Calculated properties

Cs2KUBr6 (Fm-3m); r2SCAN+U; VB1–VB2 splitting in the spin channel of the VBM: 0.00 eV; energy separation between the spin-up and spin-down valence-band maxima: 2.63 eV